Calculated properties

| compound | space group | method | result |
|---|---|---|---|
| WMo | No. 65 | MACE-MPA-0 (machine-learned potential) | unit-cell volume 63.40 Å³; number of formula units Z 2 |
| Ga2PAs | Pmc21 | GGA-PBE | unit-cell volume 177.8 Å³; number of atoms in the cell 8; volume per atom 22.23 Å³ |
| Ag2CdSnS4 | Pc | r2SCAN+rVV10 | unit-cell volume 387.7 Å³; number of atoms in the cell 16 |
| AgIn | No. 62 | HSE | unit-cell volume (Z = 4) 169.2 Å³; volume per atom 21.15 Å³ |
| PdIn | No. 166 | GGA-PBEsol | volume of the conventional unit cell (hexagonal axes, Z = 3) 106.4 Å³; volume per atom 17.73 Å³ |
| L12 FeNi<sub>3</sub> | - | B3LYP | volume of the unit cell 46.40 Å³; number of formula units Z 1 |
| Be<sub>4</sub>N<sub>2</sub>S | No. 227 | r²SCAN | volume of the conventional unit cell 478.8 Å³; number of atoms in the cell 56 |
| Ag2CdZrTe4 | I-42m | TM | unit cell volume (16 atoms) 527.9 Å³ |